Simulation summary

At the r2SCAN+U level, MnIn(BO3)2 (P-1) shows a vibrational entropy (50 K) of 6 J/(mol K), a vibrational entropy (100 K) of 28 J/(mol K), a vibrational entropy (200 K) of 87 J/(mol K), a vibrational entropy (298 K) of 142 J/(mol K), a vibrational entropy (600 K) of 272 J/(mol K) and a vibrational entropy (1000 K) of 386 J/(mol K).